Simulation summary

Compound, Space group, Case, Method, ΔV/V [%]
ordered Cd0.5Hg0.5S, "P3m1, No. 156", pressurized to 6 GPa, PBEsol, -7.817
cristobalite-type boron phosphate, -, pressurized to 4.5 GPa, PBEsol, -7.384
cristobalite-type boron arsenate, -, pressurized to 2.5 GPa, PBEsol, -4.492
shandite-type Ni3Sn2S2, "R-3m, No. 166", pressurized to 7.5 GPa, PBEsol, -6.852
wurtzite BP, P63mc, at 4 GPa, PBEsol, -2.230
In4GaAl2P7, "R3m, No. 160", pressurized to 2 GPa, PBEsol, -2.535
ZrSiC2, "R3m, No. 160", pressurized to 5 GPa, r2SCAN, -2.841
Be (beryllium), "P6_3/mmc, No. 194", pressurized to 1.5 GPa, PBEsol, -1.181
B11 TiCu, -, pressurized to 3 GPa, PBEsol, -1.937
rhombohedral potassium niobium oxide, "R3m, No. 160", pressurized to 6 GPa, PBEsol, -3.712
chalcopyrite lithium gallium telluride, -, pressurized to 1 GPa, PBEsol, -3.107
D022 titanium trialuminide, -, pressurized to 1.5 GPa, PBEsol, -1.300
delafossite ScCuO2, "R-3m, No. 166", pressurized to 5 GPa, PBEsol, -3.275
white tin (tin), -, pressurized to 1 GPa, PBEsol, -1.697
CdCl2-type CdBr2, R-3m, at 1 GPa, PBE+D3(BJ), -4.401
B11 ZrAg, P4/nmm, at 6 GPa, PBEsol, -4.360
wurtzite AlN, P63mc, at 5 GPa, PBEsol, -2.340
rhombohedral yttrium oxyfluoride, -, pressurized to 2.5 GPa, PBEsol, -1.618
B2NP, "P3m1, No. 156", pressurized to 1.5 GPa, r2SCAN, -0.662